First-principles data

La2Cu7Ga3 (P2/m) by DFT (r2SCAN) => unit cell volume 196.3 Å³, number of atoms in the cell 12
Ra2RuH6 (P-3m1) by r2SCAN+rVV10 => cell volume V 128.2 Å³, number of formula units Z 1
Ruddlesden-Popper Ba2PbO4 by DFT (r2SCAN) => unit cell volume (14 atoms) 253.1 Å³
Zn5S2Se3 (R-3m) by DFT-PBEsol => unit cell volume (hexagonal axes, 30 atoms) 518.2 Å³
Sc5FeAg4 (P4/mmm) by DFT-PBEsol => volume of the conventional unit cell (Z = 1) 182.7 Å³, volume per atom 18.27 Å³
IrSbP (P21212) by r2SCAN+rVV10 => unit cell volume 222.2 Å³, number of atoms in the cell 12
BaSrFe2Rh2P4 (C222) by DFT-PBEsol => conventional cell volume 354.1 Å³, number of formula units Z 2
GaBNP (P-6m2) by r2SCAN+rVV10 => unit cell volume (Z = 1) 60.91 Å³
MgCdZn5S7 (R3m) by DFT (r2SCAN) => volume of the conventional unit cell (hexagonal axes, 42 atoms) 872.1 Å³
Ca2NbO4 (Pbam) by hybrid DFT (HSE06) => unit-cell volume 179.8 Å³, number of atoms in the cell 14
Kr (Im-3m) by r2SCAN+D3(BJ)-ATM+SOC => conventional cell volume 95.32 Å³, number of atoms in the cell 2
Cd3HgBi4As4 (P3m1) by DFT-PBEsol => volume of the unit cell 308.6 Å³, number of formula units Z 1
SnPbSi3Ge5 (P1) by DFT-PBEsol => unit cell volume (Z = 1) 242.3 Å³
InGa3P3Sb (P3m1) by DFT-PBEsol => conventional cell volume 187.5 Å³, number of formula units Z 1
δ-CsPbI3 (Pnma) by optB86b-vdW => cell volume 886.2 Å³, number of atoms in the cell 20
In3Li5O4 (C2/m) by DFT-PBEsol => cell volume (Z = 2) 318.4 Å³
Li2Mg5In2O9 (C2/m) by r2SCAN+rVV10 => cell volume V 354.2 Å³, number of atoms in the cell 36
fcc Cu by GFN1-xTB (tight binding) => volume of the unit cell (4 atoms) 55.85 Å³, volume per atom 13.96 Å³
LaRu2Zn3 (P6/mmm) by DFT (r2SCAN) => volume of the unit cell (Z = 1) 102.7 Å³, volume per atom 17.12 Å³
AlB3N2As2 (Cm) by DFT (r2SCAN) => unit cell volume (16 atoms) 175.6 Å³
TiPtAuAg (I-4m2) by hybrid DFT (HSE06) => volume of the unit cell (8 atoms) 128.1 Å³
fcc Ni by DFT-PBE => cell volume (4 atoms) 43.53 Å³
Y2Ge (P-62m) by r2SCAN+rVV10 => unit cell volume (Z = 3) 230.2 Å³, volume per atom 25.58 Å³
Li4Ag2ZnGe (R3m) by SevenNet-0 (machine-learned potential) => unit cell volume (hexagonal axes, 24 atoms) 380.2 Å³, volume per atom 15.84 Å³